Calculations on Y5Mo2O12 (space group No. 31) with r2SCAN+U yield a phonon entropy at 50 K of 17 J/(mol K), a phonon entropy at 100 K of 80 J/(mol K), a phonon entropy at 200 K of 232 J/(mol K), a phonon entropy at 298 K of 365 J/(mol K), a phonon entropy at 600 K of 654 J/(mol K) and a phonon entropy at 1000 K of 885 J/(mol K).
Calculations on Sc4HfZn5 (space group P4/mmm) with r²SCAN yield an E above hull of 10 meV per atom, a cohesive energy Ec of 3.35 eV atom⁻¹, a DOS at the Fermi level of 0.72 per eV per atom, an unenhanced Sommerfeld coefficient γ of 16.9 mJ/(mol K²), a density of 6.22 g/cm^3 and a DFT+SOC formation energy of -0.367 eV atom⁻¹.
With r2SCAN+rVV10, we obtain for La4Te3 (space group I-43d) an E above hull of 31 meV per atom, a cohesive energy Ec of 5.04 eV atom⁻¹, a DOS at the Fermi level of 0.33 per eV per atom, an unenhanced Sommerfeld coefficient γ of 5.46 mJ/(mol K²), a density of 7.06 g/cm^3 and a DFT+SOC formation energy of -1.547 eV atom⁻¹.
Calculations on Ti2NiPtGe2 (space group No. 115) with PBEsol yield a directionally averaged linear coefficient of thermal expansion (CTE) at 300 K of 7.543 ppm/K, a heat-capacity-weighted average of the mode Grüneisen parameters at 300 K of 1.548, an isobaric heat capacity at 300 K of 138.54 J/(mol K) and a S at 298.15 K of 168.72 J/(mol K).
With r²SCAN, we obtain for Li3SmSb2 (space group No. 164) a phonon entropy at 50 K of 22.8 J/(mol K), a phonon entropy at 100 K of 67.8 J/(mol K), a phonon entropy at 200 K of 140.4 J/(mol K), a phonon entropy at 298 K of 192.0 J/(mol K), a phonon entropy at 600 K of 291.6 J/(mol K) and a phonon entropy at 1000 K of 366.6 J/(mol K).
Calculations on HfNiGa4 (space group Cmcm) with r²SCAN yield an E above hull of 103 meV per atom, a cohesive energy Ec of 4.07 eV atom⁻¹, a DOS at the Fermi level of 0.32 per eV per atom, an unenhanced Sommerfeld coefficient γ of 4.50 mJ/(mol K²), a density of 9.20 g/cm^3 and a DFT+SOC formation energy of -0.336 eV atom⁻¹.
Calculations on L12 Pd3Sn with PBEsol+DMFT yield an electronic specific heat coefficient Cel/T of 1.528 mJ/(mol K²).
Calculations on Li3Sc3GeSe8 (space group No. 166) with r²SCAN yield an E above hull of 62 meV per atom, a cohesive energy Ec of 4.19 eV atom⁻¹, a DOS at the Fermi level of 0.06 per eV per atom, an unenhanced Sommerfeld coefficient γ of 2.1 mJ/(mol K²) and a density of 4.39 g/cm^3.
With r²SCAN, we obtain for WMn4Al (space group No. 216) an E above hull of 183 meV per atom, a cohesive energy Ec of 4.02 eV atom⁻¹, a DOS at the Fermi level of 0.84 per eV per atom, an unenhanced Sommerfeld coefficient γ of 11.88 mJ/(mol K²), a density of 9.41 g/cm^3 and a DFT+SOC formation energy of 0.065 eV atom⁻¹.
With r²SCAN, we obtain for MgPdCuGe (space group No. 216) an E above hull of 100 meV per atom, a cohesive energy Ec of 3.69 eV atom⁻¹, a DOS at the Fermi level of 0.27 per eV per atom, an unenhanced Sommerfeld coefficient γ of 2.56 mJ/(mol K²) and a density of 7.57 g/cm^3.
With PBEsol+DMFT, we obtain for MgZrIrCo (space group No. 131) an electronic specific heat coefficient Cel/T of 2.524 mJ/(mol K²).
Calculations on SmCdGa (space group P-62m) with r²SCAN yield an E above hull of 0.0 meV per atom, a DOS at the Fermi level of 0.13 per eV per atom, an unenhanced Sommerfeld coefficient γ of 0.87 mJ/(mol K²) and a density of 8.04 g/cm^3.
With r²SCAN, we obtain for NaInGe (space group No. 216) an E above hull of 14 meV per atom, a cohesive energy Ec of 2.66 eV atom⁻¹, a DOS at the Fermi level of 0.011 per eV per atom, an unenhanced Sommerfeld coefficient γ of 0.09 mJ/(mol K²) and a density of 4.86 g/cm^3.
Calculations on In2Se5 (space group I4/m) with r2SCAN+rVV10 yield an isochoric molar heat capacity at 50 K of 73.5 J/(mol K), an isochoric molar heat capacity at 100 K of 128.8 J/(mol K), an isochoric molar heat capacity at 200 K of 160.3 J/(mol K), an isochoric molar heat capacity at 298 K of 168.0 J/(mol K), an isochoric molar heat capacity at 600 K of 172.9 J/(mol K) and an isochoric molar heat capacity at 1000 K of 174.3 J/(mol K).
Calculations on YAg3Zn2 (space group No. 194) with r²SCAN yield an E above hull of 61 meV per atom, a cohesive energy Ec of 2.82 eV atom⁻¹, a DOS at the Fermi level of 0.43 per eV per atom, an unenhanced Sommerfeld coefficient γ of 6.06 mJ/(mol K²) and a density of 8.07 g/cm^3.
Calculations on Y2Sn3Sb (space group No. 141) with r2SCAN+rVV10, harmonic, at constant volume yield a Cv (r2SCAN, harmonic, T = 298 K) of 145.2 J/(mol K).
With r²SCAN, we obtain for Mg2Ag5Sn (space group No. 139) an E above hull of 45 meV per atom, a cohesive energy Ec of 2.71 eV atom⁻¹, a DOS at the Fermi level of 0.28 per eV per atom, an unenhanced Sommerfeld coefficient γ of 5.20 mJ/(mol K²), a density of 7.95 g/cm^3 and a DFT+SOC formation energy of -0.082 eV atom⁻¹.
Calculations on L12 Mn3Ir (space group Pm-3m) with r²SCAN yield an isochoric molar heat capacity at 50 K of 22.0 J/(mol K), an isochoric molar heat capacity at 100 K of 58.8 J/(mol K), an isochoric molar heat capacity at 200 K of 86.0 J/(mol K), an isochoric molar heat capacity at 298 K of 93.2 J/(mol K), an isochoric molar heat capacity at 600 K of 98.0 J/(mol K) and an isochoric molar heat capacity at 1000 K of 99.2 J/(mol K).
Calculations on BaMnSi2S6 (space group No. 15) with r²SCAN yield an isochoric molar heat capacity at 50 K of 57 J/(mol K), an isochoric molar heat capacity at 100 K of 125 J/(mol K), an isochoric molar heat capacity at 200 K of 191 J/(mol K), an isochoric molar heat capacity at 298 K of 217 J/(mol K), an isochoric molar heat capacity at 600 K of 240 J/(mol K) and an isochoric molar heat capacity at 1000 K of 246 J/(mol K).
Calculations on V4Ir2CN (space group P-3m1) with r²SCAN yield an E above hull of 25 meV per atom, a cohesive energy Ec of 6.45 eV atom⁻¹, a DOS at the Fermi level of 0.52 per eV per atom, an unenhanced Sommerfeld coefficient γ of 9.76 mJ/(mol K²), a density of 11.29 g/cm^3 and a DFT+SOC formation energy of -0.782 eV atom⁻¹.
Calculations on YCoNi (space group No. 74) with r2SCAN, quasi-harmonic to first order, at constant pressure, with the electrons' part, if any yield a constant-pressure heat capacity Cp at 300 K computed with the r2SCAN functional of 74.1 J/(mol K).
With r²SCAN, we obtain for Zn2SiO5 (space group No. 44) an isochoric molar heat capacity at 50 K of 26.4 J/(mol K), an isochoric molar heat capacity at 100 K of 63.2 J/(mol K), an isochoric molar heat capacity at 200 K of 111.2 J/(mol K), an isochoric molar heat capacity at 298 K of 140.0 J/(mol K), an isochoric molar heat capacity at 600 K of 177.6 J/(mol K) and an isochoric molar heat capacity at 1000 K of 191.2 J/(mol K).
Calculations on C54 TiGe2 (space group Fddd) with PBEsol+DMFT yield an electronic specific heat coefficient Cel/T of 2.886 mJ/(mol K²).
Calculations on RbMgBO3 (space group No. 198) with r²SCAN yield a phonon entropy at 50 K of 10.8 J/(mol K), a phonon entropy at 100 K of 36.0 J/(mol K), a phonon entropy at 200 K of 84.0 J/(mol K), a phonon entropy at 298 K of 121.8 J/(mol K), a phonon entropy at 600 K of 204.6 J/(mol K) and a phonon entropy at 1000 K of 274.2 J/(mol K).
With r²SCAN, we obtain for Mg2Ag9In (space group No. 123) an E above hull of 5 meV per atom, a cohesive energy Ec of 2.74 eV atom⁻¹, a DOS at the Fermi level of 0.24 per eV per atom, an unenhanced Sommerfeld coefficient γ of 6.7 mJ/(mol K²) and a density of 8.83 g/cm^3.
Calculations on La2Ru3Si5 (space group No. 72) with r²SCAN yield an E above hull of 39 meV per atom, a cohesive energy Ec of 5.82 eV atom⁻¹, a DOS at the Fermi level of 0.26 per eV per atom, an unenhanced Sommerfeld coefficient γ of 6.2 mJ/(mol K²) and a density of 6.88 g/cm^3.
Calculations on Pr3Os4Ge13 (space group No. 223) with r²SCAN (remark: 4f levels left out) yield an E above hull of 81 meV per atom, a DOS at the Fermi level of 0.43 per eV per atom, an unenhanced Sommerfeld coefficient γ of 20.2 mJ/(mol K²), a density of 9.22 g/cm^3 and a DFT+SOC formation energy of -0.308 eV atom⁻¹.
With r²SCAN, we obtain for TiCu8Zn2 (space group C2/m) an E above hull of 35 meV per atom, a cohesive energy Ec of 3.59 eV atom⁻¹, a DOS at the Fermi level of 0.38 per eV per atom, an unenhanced Sommerfeld coefficient γ of 9.9 mJ/(mol K²) and a density of 8.48 g/cm^3.
With r²SCAN, we obtain for Ta2NiP (space group No. 11) an E above hull of 0.0 meV per atom, a cohesive energy Ec of 6.75 eV atom⁻¹, a DOS at the Fermi level of 0.43 per eV per atom, an unenhanced Sommerfeld coefficient γ of 4.08 mJ/(mol K²), a density of 13.17 g/cm^3 and a DFT+SOC formation energy of -0.759 eV atom⁻¹.
Calculations on Na2S5 (space group Pnma) with r²SCAN yield an isochoric molar heat capacity at 50 K of 53.2 J/(mol K), an isochoric molar heat capacity at 100 K of 102.9 J/(mol K), an isochoric molar heat capacity at 200 K of 143.5 J/(mol K), an isochoric molar heat capacity at 298 K of 158.2 J/(mol K), an isochoric molar heat capacity at 600 K of 170.1 J/(mol K) and an isochoric molar heat capacity at 1000 K of 172.9 J/(mol K).
With PBEsol+DMFT, we obtain for PdPbI6 (space group No. 166) (-0.75% biaxial strain in the (0001) plane) an electronic specific heat coefficient Cel/T of 5.736 mJ/(mol K²).
Calculations on Sr2Ir2GaSi (space group P4mm) with r²SCAN yield an E above hull of 8 meV per atom, a cohesive energy Ec of 4.94 eV atom⁻¹, a DOS at the Fermi level of 0.47 per eV per atom, an unenhanced Sommerfeld coefficient γ of 6.66 mJ/(mol K²), a density of 7.85 g/cm^3 and a DFT+SOC formation energy of -0.696 eV atom⁻¹.